DFT results

We ran PBE+U on CrKRbO₃ (space group #64) and found that its unit cell volume is 908.2 Å³ and its number of atoms in the cell is 48. When Y₂O₂CN₂ (space group #194) is calculated with DFT (PBE), the unit cell volume (14 atoms) is 197.8 Å³. When GaNaCs₂F₆ (space group #225) is calculated with PBE+D3(BJ), the volume of the conventional unit cell (40 atoms) is 670.2 Å³. We ran CHGNet 0.3.0 (machine-learned potential) on SiPb (space group Fm-3m) and found that its cell volume (8 atoms) is 212.7 Å³ and its volume per atom is 26.59 Å³. When Zn3InAlO6 (space group R3m) is calculated with PET-OMat-S (machine-learned potential), the unit-cell volume (hexagonal axes) is 393.6 Å³, the number of atoms in the cell is 33 and the volume per atom is 11.93 Å³. When MoTi (space group #221) is calculated with MS2, the conventional cell volume (2 atoms) is 31.21 Å³. When α-Sn is calculated with DFT (PBE), the volume of the unit cell is 294.7 Å³ and the number of atoms in the cell is 8. When Pd₂Ca (space group #74) is calculated with SG4, the unit cell volume (12 atoms) is 235.9 Å³ and the volume per atom is 19.65 Å³. We ran r2SCAN meta-GGA on Th₂BiN₂ (space group #139) and found that its cell volume V (10 atoms) is 234.2 Å³. When Tb₂NdO₅ (space group #166) is calculated with r2SCAN meta-GGA, the unit cell volume (hexagonal axes) is 343.2 Å³ and the number of formula units Z is 3. When CaGe₂Ir₂ (space group #139) is calculated with MACE-MPA-0 (machine-learned potential), the unit-cell volume is 189.6 Å³ and the number of atoms in the cell is 10. We ran DFT (PBEsol) on GaTlSe₂ (space group #140) and found that its unit cell volume is 404.2 Å³ and its number of formula units Z is 4. We ran MACE-MPA-0 (machine-learned potential) on BaSi₆N₈ (space group #44) and found that its cell volume V (Z = 2) is 368.4 Å³ and its volume per atom is 12.28 Å³. When LaYSi₂O₇ (space group #5) is calculated with DFT (PBEsol), the unit cell volume (22 atoms) is 299.9 Å³ and the volume per atom is 13.63 Å³. When AlGaIn₆N₈ (space group #6) is calculated with DFT (PBEsol), the conventional cell volume is 229.3 Å³ and the number of atoms in the cell is 16. We ran r2SCANh on Ca₁₅ScAsO₄₈Se₁₅ (space group #1) and found that its conventional cell volume (Z = 1) is 1114 Å³.